- MgMnF6 (space group Fm-3m), 90-degree spiral spin configuration: HSE06 (remark: doubtful: the k-mesh, or the interpolation on it, may be too coarse) energy relative to the solution from a ferromagnetic initial guess -0.035 meV per Mn atom